DFT results

ZrNb2MoB4 (R-3m, no. 166)
functional: DFT-PBEsol
volume of the conventional unit cell (hexagonal axes): 291.9 Å³
number of atoms in the cell: 24

BaCrTeO6 (C2, no. 5)
functional: DFT-r2SCAN
volume of the conventional unit cell: 265.7 Å³
number of formula units Z: 2
volume per atom: 14.76 Å³

NbWMoSe6 (P3m1)
functional: r2SCAN+rVV10
volume of the conventional unit cell: 189.5 Å³
number of atoms in the cell: 9

Pd2Cd5Ag (Cmmm)
functional: DFT (LDA)
volume of the conventional unit cell: 273.1 Å³
number of atoms in the cell: 16
volume per atom: 17.07 Å³

NaZr2Te4 (P2/m, no. 10)
functional: DFT-r2SCAN
volume of the conventional unit cell (7 atoms): 221.7 Å³
volume per atom: 31.67 Å³

RuInF6 (R-3m, no. 166)
functional: HISS
remark: not the ground state
volume of the conventional unit cell (hexagonal axes): 412.4 Å³
number of atoms in the cell: 24
volume per atom: 17.18 Å³

K(NH3)2NH2 (C222_1, no. 20)
functional: r2SCAN+rVV10
volume of the conventional unit cell (48 atoms): 425.8 Å³
volume per atom: 8.870 Å³

Ge2BiSbTe5 (Cm)
functional: PET-OMAD-S (machine-learned potential)
volume of the conventional unit cell (18 atoms): 550.1 Å³
volume per atom: 30.56 Å³